Computed values

r²SCAN+rVV10 run on a-SiO2-La2O3-B2O3 (22.5 mol% La2O3 and 9.9 mol% B2O3, balance SiO2) (remark: a learned potential made the glass; this method failed its lab check; its conductivities tend to be low) finished: harmonic Allen-Feldman heat conductivity at 300 K = 0.618 W/m·K, Dth at 300 K = 0.314 mm²/s
HSE06 run on Na2Li2NpO5 [No. 8] (remark: doubtful: it includes the strain energy of another functional's geometry) finished: excess enthalpy over a mechanical mixture of I4/m Na4NpO5 and I4/m Li4NpO5 = 26.39 meV atom⁻¹
B3LYP run on CaFe4Sb12 [Im-3] (remark: perhaps far from converged in the k-mesh) finished: θD = 284 K
r²SCAN+rVV10 run on C10H6Cl4GaNSe2 [P-1] finished: number of 3p electrons per chlorine atom in filled states = 5.4, mean energy of the filled chlorine 3p states measured from the valence band edge = -2.06 eV
r²SCAN+U run on AuU(PO4)2 [C2/m] finished: average volume of gold atoms by Bader partitioning = 32.7 Å3, average volume of uranium atoms by Bader partitioning = 15.6 Å3, average volume of phosphorus atoms by Bader partitioning = 2.9 Å3, average volume of oxygen atoms by Bader partitioning = 17.1 Å3
r²SCAN with HSE06 band edges run on SrSi7N10 [No. 7], terbium dopant on a strontium site (Tb(Sr)) (remark: 4f levels left out) finished: (2−/3−) thermodynamic transition level above the valence band edge = 4.57 eV, (2−/3−) thermodynamic transition level below the conduction band edge = 0.76 eV
r²SCAN+U run on Ag2FeScO4 [P-3m1] finished: principal EFG component Vzz at the Ag site = -18.7 ×10²¹ V/m², asymmetry parameter of the electric field gradient at Ag = 0.00, principal EFG component Vzz at the Fe site = 4.78 ×10²¹ V/m², asymmetry parameter of the electric field gradient at Fe = 0.00, principal EFG component Vzz at the Sc site = 2.83 ×10²¹ V/m², asymmetry parameter of the electric field gradient at Sc = 0.00
r²SCAN+rVV10 run on Co2Al9(101) [P21/c] on As(0001) [R-3m] finished: shortest nearest-neighbor distance across the interface = 2.22 Å